Calculated properties

Within r2SCAN, Cu₃Al (P4/mmm) is found to have an optical absorption per unit volume of a small spherical particle in water between 400 and 700 nm of 26 μm²/μm³ and an optical absorption per unit volume of a small spherical particle in water between 700 and 1350 nm of 1.7 μm²/μm³.

MnFe6Ge6 (P6/mmm) was studied in r2SCAN, where its optical absorption per unit volume of a small spherical particle in water between 400 and 700 nm equals 15 μm²/μm³ and its optical absorption per unit volume of a small spherical particle in water between 700 and 1350 nm equals 4.8 μm²/μm³.

Within r2SCAN, SrZrPd₂ (P4/mmm) is found to have an optical absorption per unit volume of a small spherical particle in water between 400 and 700 nm of 27 μm²/μm³ and an optical absorption per unit volume of a small spherical particle in water between 700 and 1350 nm of 5.6 μm²/μm³.

Ca5Cu2Au (I4/mcm) was studied in r2SCAN, where its optical absorption per unit volume of a small spherical particle in water between 400 and 700 nm equals 47 μm²/μm³ and its optical absorption per unit volume of a small spherical particle in water between 700 and 1350 nm equals 4.8 μm²/μm³.

Within r2SCAN, Cu5AlSi (Cmcm) is found to have an optical absorption per unit volume of a small spherical particle in water between 400 and 700 nm of 15 μm²/μm³ and an optical absorption per unit volume of a small spherical particle in water between 700 and 1350 nm of 3.9 μm²/μm³.

Hf₃SnCN (P3̄m1) was studied in r2SCAN, where its optical absorption per unit volume of a small spherical particle in water between 400 and 700 nm equals 15 μm²/μm³ and its optical absorption per unit volume of a small spherical particle in water between 700 and 1350 nm equals 4.9 μm²/μm³.

Within r2SCAN, BaPt₂ZnIn (I4̄m2) is found to have an optical absorption per unit volume of a small spherical particle in water between 400 and 700 nm of 20 μm²/μm³ and an optical absorption per unit volume of a small spherical particle in water between 700 and 1350 nm of 7.2 μm²/μm³.

Within r²SCAN+rVV10, Au2BiTe (R-3m) is found to have an optical absorption per unit volume of a small spherical particle in water between 400 and 700 nm of 11 μm²/μm³ and an optical absorption per unit volume of a small spherical particle in water between 700 and 1350 nm of 2.3 μm²/μm³.

Within r2SCAN, Sc3RhPtGa3Ge (P-6) is found to have an optical absorption per unit volume of a small spherical particle in water between 400 and 700 nm of 13 μm²/μm³ and an optical absorption per unit volume of a small spherical particle in water between 700 and 1350 nm of 4.5 μm²/μm³.

Within r2SCAN, LaInGe (P3m1) is found to have an optical absorption per unit volume of a small spherical particle in water between 400 and 700 nm of 11 μm²/μm³ and an optical absorption per unit volume of a small spherical particle in water between 700 and 1350 nm of 4.9 μm²/μm³.

Within r2SCAN, ZrPt9Zn2 (P4/mmm) is found to have an optical absorption per unit volume of a small spherical particle in water between 400 and 700 nm of 9.5 μm²/μm³ and an optical absorption per unit volume of a small spherical particle in water between 700 and 1350 nm of 4.8 μm²/μm³.

Sc2Ni6C (Fm-3m) was studied in r2SCAN, where its optical absorption per unit volume of a small spherical particle in water between 400 and 700 nm equals 14 μm²/μm³ and its optical absorption per unit volume of a small spherical particle in water between 700 and 1350 nm equals 5.9 μm²/μm³.

Within r2SCAN, TiNbSnC (P-3m1) is found to have an optical absorption per unit volume of a small spherical particle in water between 400 and 700 nm of 14 μm²/μm³ and an optical absorption per unit volume of a small spherical particle in water between 700 and 1350 nm of 5.9 μm²/μm³.

Within r2SCAN, SrNi₂P₄ (I4/mmm) is found to have an optical absorption per unit volume of a small spherical particle in water between 400 and 700 nm of 15 μm²/μm³ and an optical absorption per unit volume of a small spherical particle in water between 700 and 1350 nm of 8.6 μm²/μm³.

Within r2SCAN, SrRh₂GeSi (P4/nmm) is found to have an optical absorption per unit volume of a small spherical particle in water between 400 and 700 nm of 25 μm²/μm³ and an optical absorption per unit volume of a small spherical particle in water between 700 and 1350 nm of 5.0 μm²/μm³.

DyMnGe (Pnma) was studied in r2SCAN, where its optical absorption per unit volume of a small spherical particle in water between 400 and 700 nm equals 15 μm²/μm³ and its optical absorption per unit volume of a small spherical particle in water between 700 and 1350 nm equals 5.4 μm²/μm³.